Simulation summary

PET-MAD-S 1.6 (machine-learned potential) run on Ti2CAs (space group R3m) finished: unit cell volume (hexagonal axes, 12 atoms) = 158.5 Å³
r2SCAN+rVV10 run on AmCuFr2Br6 (space group Fm-3m) finished: cell volume = 1339 Å³, number of formula units Z = 4
PET-OMat-S (machine-learned potential) run on InTlAg2S4 (space group I-4) finished: cell volume V = 413.4 Å³, number of formula units Z = 2
DFT (r2SCAN) run on diiron triselenide (Fe2Se3) (space group R-3c) finished: conventional cell volume (hexagonal axes) = 485.2 Å³, number of formula units Z = 6
DFT-LDA run on TlAs (space group Pm-3m) finished: cell volume (Z = 1) = 46.50 Å³
optB88-vdW run on CdPd2Ca (space group Fm-3m) finished: volume of the unit cell (Z = 4) = 310.2 Å³
DFT (PBEsol) run on GaRbCs2F6 (space group R-3) finished: volume of the conventional unit cell (hexagonal axes, Z = 3) = 569.7 Å³
r2SCAN+D4 run on MoTeS (space group I-4m2) finished: unit cell volume (Z = 8) = 537.1 Å³, volume per atom = 22.38 Å³
DFT (r2SCAN) run on HfVSi (space group P4/nmm) finished: cell volume = 94.92 Å³, number of atoms in the cell = 6
SCC-DFTB (tight binding) run on 4H-Ag (space group P63/mmc) finished: unit-cell volume (4 atoms) = 77.11 Å³
MS1 run on germanium(IV) oxide (GeO2) (space group Pa-3) finished: unit cell volume = 104.5 Å³, number of atoms in the cell = 12
SevenNet-0 (machine-learned potential) run on Ni2Co2GeSi3 (space group Pm) finished: unit cell volume (8 atoms) = 98.28 Å³